compound & symmetry & functional & CIELAB lightness & a* (CIELAB colour) & colour coordinate b* & metric chroma C*_ab \\
\hline
MoNi3Te4 & P-43m, No. 215 & r²SCAN & 75 & -1 & 9 & 9 \\
C4OSc8 & R-3m, No. 166 & r²SCAN & 67 & 5 & 6 & 7 \\